compound, symmetry, functional, result
Ba3Au2, "R-3, rhombohedral", DFT-r2SCAN, "unit cell volume (hexagonal axes, Z = 9) 1715 Å³; volume per atom 38.11 Å³"
Ge4F4I3Br, "Cm, monoclinic", vdW-DF3-opt1, unit cell volume (Z = 2) 565.2 Å³
Ca2Pd3, Immm, DFT-PBEsol, unit-cell volume 204.6 Å³; number of atoms in the cell 10
LaY4, Cmmm, MS-PBEl, unit cell volume 344.2 Å³; number of formula units Z 2; volume per atom 34.42 Å³